formula & symmetry & method & remark & result & observed \\
\hline
PtAuO4 & P21/c & r2SCAN & - & maximum atomic magnetic moment μ_max 0.19 μB; saturation magnetisation μ_0M_s 0.00 T; Fermi-level spin polarization magnitude 0.00 %; energy change from FM to the most stable non-FM ordering -11.3 meV per magnetic atom & - \\
tetragonal Nb11CrO12 & I4/mmm & r2SCAN & - & maximum atomic magnetic moment μ_max 2.13 μB; saturation magnetisation μ_0M_s 0.00 T; Fermi-level spin polarization magnitude 0.00 % & - \\
triclinic Sn3GaAg7EuTe4Se8 & P1 & r²SCAN+rVV10 & the magnetic order is undecided & maximum atomic magnetic moment μ_max 6.79 μB; saturation magnetisation μ_0M_s 0.12 T; energy change from FM to the most stable non-FM ordering 0.0 meV per magnetic atom & - \\
FeSe2 & P-421m & r2SCAN & - & maximum atomic magnetic moment μ_max 3.20 μB; saturation magnetisation μ_0M_s 0.00 T; energy change from FM to the most stable non-FM ordering -167 meV per magnetic atom & - \\
cubic GaCo4Fe3 & Im-3m & r2SCAN & - & maximum atomic magnetic moment μ_max 3.05 μB; saturation magnetisation μ_0M_s 1.89 T; Fermi-level spin polarization magnitude 64 %; energy change from FM to the most stable non-FM ordering 199 meV per magnetic atom & - \\
tetragonal Co3YSi & I-4m2 & r2SCAN & - & maximum atomic magnetic moment μ_max 1.92 μB; saturation magnetisation μ_0M_s 0.64 T; Fermi-level spin polarization magnitude 1 %; energy change from FM to the most stable non-FM ordering 40 meV per magnetic atom & - \\
Cr12O17 & C2 & r²SCAN+U & - & maximum atomic magnetic moment μ_max 2.52 μB; energy change from FM to the most stable non-FM ordering -66 meV per magnetic atom & - \\
orthorhombic CuIrTi6 & Pmna & r2SCAN & the magnetic order is undecided & maximum atomic magnetic moment μ_max 0.37 μB; saturation magnetisation μ_0M_s 0.11 T; Fermi-level spin polarization magnitude 1 %; energy change from FM to the most stable non-FM ordering -1 meV per magnetic atom & - \\
hexagonal MoSr3Te5 & P-62m & r2SCAN & - & maximum atomic magnetic moment μ_max 2.15 μB; saturation magnetisation μ_0M_s 0.00 T; energy change from FM to the most stable non-FM ordering -99 meV per magnetic atom & - \\
hexagonal GaMn2Ti2C3 & P6_3/mmc & r2SCAN & - & maximum atomic magnetic moment μ_max 2.11 μB; saturation magnetisation μ_0M_s 0.00 T; Fermi-level spin polarization magnitude 0.00 %; energy change from FM to the most stable non-FM ordering -27 meV per magnetic atom & - \\
La2GdSi2 & P4/mbm & r2SCAN & - & maximum atomic magnetic moment μ_max 7.34 μB; saturation magnetisation μ_0M_s 0.00 T; Fermi-level spin polarization magnitude 0.00 %; energy change from FM to the most stable non-FM ordering -26 meV per magnetic atom & - \\
FeTiSnO6 & P-421m & r²SCAN+U+rVV10 & the magnetic order is undecided & maximum atomic magnetic moment μ_max 3.39 μB; saturation magnetisation μ_0M_s 0.00 T; energy change from FM to the most stable non-FM ordering -55 meV per magnetic atom & - \\
Ba2Ti6O13 & C2/m & r2SCAN & - & maximum atomic magnetic moment μ_max 0.28 μB; saturation magnetisation μ_0M_s 0.00 T; energy change from FM to the most stable non-FM ordering -13 meV per magnetic atom & - \\
La2MnIrN4 & P4/mmm & r2SCAN & - & maximum atomic magnetic moment μ_max 2.31 μB; saturation magnetisation μ_0M_s 0.00 T; Fermi-level spin polarization magnitude 0.00 %; energy change from FM to the most stable non-FM ordering -13 meV per magnetic atom & - \\
monoclinic CuO2 & C2/c & r²SCAN+U & - & maximum atomic magnetic moment μ_max 0.58 μB; saturation magnetisation μ_0M_s 0.00 T; energy change from FM to the most stable non-FM ordering -42 meV per magnetic atom & - \\
tetragonal Cr2YSi2C & P4/mmm & r2SCAN & - & maximum atomic magnetic moment μ_max 1.35 μB; saturation magnetisation μ_0M_s 0.00 T; Fermi-level spin polarization magnitude 0.00 %; energy change from FM to the most stable non-FM ordering -18 meV per magnetic atom & - \\
V5Ge3 & I4/mcm & r2SCAN & - & maximum atomic magnetic moment μ_max 1.05 μB; saturation magnetisation μ_0M_s 0.00 T; Fermi-level spin polarization magnitude 0.00 %; energy change from FM to the most stable non-FM ordering -20 meV per magnetic atom & - \\
tetragonal Pt19OsNi16Co4 & I4 & r2SCAN & - & maximum atomic magnetic moment μ_max 2.24 μB; saturation magnetisation μ_0M_s 0.69 T; Fermi-level spin polarization magnitude 54 %; energy change from FM to the most stable non-FM ordering 36 meV per magnetic atom & - \\
triclinic HfCuO3 & P-1 & r2SCAN & - & maximum atomic magnetic moment μ_max 0.60 μB; saturation magnetisation μ_0M_s 0.00 T; energy change from FM to the most stable non-FM ordering -43 meV per magnetic atom & - \\
Co4In13 & C2/m & r2SCAN & the magnetic order is undecided & maximum atomic magnetic moment μ_max 1.54 μB; saturation magnetisation μ_0M_s 0.06 T; Fermi-level spin polarization magnitude 5 % & - \\
orthorhombic Co6B & Cmcm & r2SCAN & - & maximum atomic magnetic moment μ_max 2.09 μB; saturation magnetisation μ_0M_s 1.60 T; Fermi-level spin polarization magnitude 61 %; energy change from FM to the most stable non-FM ordering 44 meV per magnetic atom & - \\
Fe6Zn & C2/m & r2SCAN & the magnetic order is undecided & maximum atomic magnetic moment μ_max 2.81 μB; saturation magnetisation μ_0M_s 2.20 T; Fermi-level spin polarization magnitude 59 %; energy change from FM to the most stable non-FM ordering 1 meV per magnetic atom & - \\
trigonal Ni11Sb & P-3m1 & PBEsol & - & maximum atomic magnetic moment μ_max 0.55 μB; saturation magnetisation μ_0M_s 0.40 T; Fermi-level spin polarization magnitude 70 %; energy change from FM to the most stable non-FM ordering 12 meV per magnetic atom & - \\
orthorhombic CoFe2 & Cmcm & r2SCAN & - & maximum atomic magnetic moment μ_max 3.00 μB; saturation magnetisation μ_0M_s 2.49 T; Fermi-level spin polarization magnitude 24 %; energy change from FM to the most stable non-FM ordering 174 meV per magnetic atom & CoFe2 (phase not stated): saturation magnetisation = 2.43 T (298 K, saturation induction, approximate composition) \\
monoclinic SnMnCu2O4 & C2/m & r²SCAN+U & - & maximum atomic magnetic moment μ_max 4.24 μB; saturation magnetisation μ_0M_s 0.00 T; energy change from FM to the most stable non-FM ordering -6 meV per magnetic atom & - \\
trigonal Gd2La6O11 & P-3m1 & r2SCAN & - & maximum atomic magnetic moment μ_max 6.90 μB; saturation magnetisation μ_0M_s 0.00 T; energy change from FM to the most stable non-FM ordering -33 meV per magnetic atom & - \\
Cr2ZrVO6 & R3 & r2SCAN & the magnetic order is undecided & maximum atomic magnetic moment μ_max 2.43 μB; saturation magnetisation μ_0M_s 0.00 T; energy change from FM to the most stable non-FM ordering -49.3 meV per magnetic atom & - \\
orthorhombic Rh3FeZr8 & C222 & r2SCAN & the magnetic order is undecided & maximum atomic magnetic moment μ_max 2.44 μB; saturation magnetisation μ_0M_s 0.11 T; Fermi-level spin polarization magnitude 0.00 %; energy change from FM to the most stable non-FM ordering 3 meV per magnetic atom & - \\
orthorhombic ZnLa3O6 & Cmc2_1 & r2SCAN & - & maximum atomic magnetic moment μ_max 0.46 μB; saturation magnetisation μ_0M_s 0.07 T; Fermi-level spin polarization magnitude 96 %; energy change from FM to the most stable non-FM ordering 4 meV per magnetic atom & - \\
orthorhombic CoFeSi & Pnma & r2SCAN & - & maximum atomic magnetic moment μ_max 2.60 μB; saturation magnetisation μ_0M_s 1.20 T; Fermi-level spin polarization magnitude 46 %; energy change from FM to the most stable non-FM ordering 41 meV per magnetic atom & - \\
monoclinic ScMnO3 & P2_1/c & r2SCAN & - & maximum atomic magnetic moment μ_max 3.21 μB; saturation magnetisation μ_0M_s 0.00 T; energy change from FM to the most stable non-FM ordering -12 meV per magnetic atom & ScMnO3 (hexagonal, P63cm): ordered moment = 4 μB (for Mn, 4.2 K, approximate) \\
trigonal Mn2PbO6 & P-31m & r2SCAN & - & maximum atomic magnetic moment μ_max 2.41 μB; saturation magnetisation μ_0M_s 0.00 T; energy change from FM to the most stable non-FM ordering -14 meV per magnetic atom & - \\